| compound | space group | theory | result |
|---|---|---|---|
| low cristobalite (SiO2) | - | PET-MAD-S 1.6+D3(BJ) (machine-learned potential) | unit cell volume (Z = 4) 164.5 Å³ |
| MgSnF4 | C2 | r2SCAN+rVV10 | cell volume (Z = 4) 329.0 Å³ |
| Y3Sc2InN6 | C2/m | HSE06 | cell volume 316.3 Å³; number of formula units Z 2 |
| Ba2ZrPdO6 | Fm-3m | MACE-MPA-0 (machine-learned potential) | volume of the conventional unit cell (Z = 4) 574.4 Å³ |
| Fr2LaInBr6 | Fm-3m | r2SCAN+rVV10 | volume of the conventional unit cell 1729 Å³; number of formula units Z 4 |
| UPt4Au | F-43m | MS1 | volume of the unit cell (Z = 4) 409.2 Å³ |
| Si3Ge5 | P-43m | PBE | unit cell volume 180.2 Å³; number of atoms in the cell 8 |
| Cs2LiGaCl6 | R-3m | PBE | volume of the conventional unit cell (hexagonal axes, 60 atoms) 1707 Å³; volume per atom 28.46 Å³ |
| Y6ScGaN8 | P2/m | r2SCAN+rVV10 | cell volume 216.9 Å³; number of atoms in the cell 16; volume per atom 13.56 Å³ |
| Ba2Ti2Te5 | P-1 | r2SCAN | cell volume V 608.0 Å³; number of atoms in the cell 18 |
| HfPdSi | P-62m | r2SCAN | unit cell volume 144.9 Å³; number of formula units Z 3 |
| Ba2ZnBr6 | R-3 | r2SCAN | unit-cell volume (hexagonal axes, Z = 3) 845.6 Å³ |
| Hf5Fe4Cu | P4/mmm | PBEsol | conventional cell volume 151.8 Å³; number of atoms in the cell 10 |
| CsHg2GaSe4 | I222 | HSE06 | volume of the unit cell 547.5 Å³; number of formula units Z 2; volume per atom 34.22 Å³ |
| TiS2 | P-3m1 | r2SCAN+rVV10 | unit cell volume 57.81 Å³; number of formula units Z 1 |
| Sr2IrNbO6 | P21/m | r2SCAN | unit cell volume (Z = 2) 253.0 Å³ |